First-principles data

L11 PtCu in R-3m | DFT-PBE | lowest zone-center optical phonon frequency (negative if imaginary) 100.8 cm^-1
RbCN in R3m | DFT-r2SCAN | net magnetic moment μ 0.00 μB/atom
ordered W0.6Mo0.4Si2(100) in C2/m, 8.3-Å-thick slab | DFT-PBE | work function Φ 4.51 eV
W7Ta in P-4m2 | DFT-r2SCAN | lowest zone-center optical phonon frequency (negative if imaginary) 102.9 cm^-1
Ni3O2 in R-3m | DFT-PBEsol (remark: without LO-TO splitting) | highest-frequency Γ mode without LO–TO splitting 697 cm^-1
graphite (C) in P63/mmc, sheared by +3% between the [1-100] and [11-20] axes | GFN1-xTB (tight binding) | elastic strain energy 9.448 meV/atom | τ_shear 12.09 GPa
NaCl-type BaSe, uniaxially strained by -1.5% along [110], zero transverse strain | DFT-PBEsol | average nearest-neighbor distance 3.255 Å | shortest bond length from Ba to its first coordination sphere 3.255 Å | maximum first-shell bond length around barium 3.279 Å
pyrite-type NiAs2 in Pa-3 | DFT-PBEsol | bulk modulus 134 GPa
PbI2 in P42/nmc | rev-vdW-DF2 | theoretical density 6.15 g/cm3 | E_compound − E_competing phases 102 meV/atom [experiment: PbI2 (P-3m1): density 6.3 g/cm³ (single crystal)]
Au in Fm-3m, under 4 GPa | DFT-PBEsol | bulk resistivity at room temperature 2.1 μΩ cm [experiment: Au (fcc, Fm-3m) at ambient pressure: resistivity 2.4 μΩ cm (293 K)]
solid solution of 38 mol% GaAs in GaP, Be-doped at a level of 10^19.3 cm⁻³, grown under hydrogen (10^−1 bar, 1000 °C, anion share 0.5) and thermally annealed at 550 °C | r2SCAN (remark: in holes, at the solubility limit) | log10 of the doping limit per cubic centimeter 20.51
GaTaO4 in Pc | DFT-r2SCAN | theoretical density 8.53 g/cm3 | E_compound − E_competing phases 32 meV/atom | cohesive energy of the solid 6.35 eV per atom